Computed values

crystal & space group & system & theory & remark & result \\
\hline
AlAsO$_4$ & P3$_1$21 & +1.5% equibiaxial strain in (0001), other strain components zero & PBEsol & without LO-TO splitting & top optical phonon 992 cm⁻¹ \\
Tc$_3$Se$_4$I & P2$_1$/c & F atom occupying an I lattice site (F$_\text{I}$), growth conditions most conducive to defect formation & r²SCAN+rVV10 with HSE06 band edges & - & formation energy with Fermi level at valence band top (charge 0) 0.73 eV; formation energy with Fermi level at valence band top (charge -2) 4.24 eV \\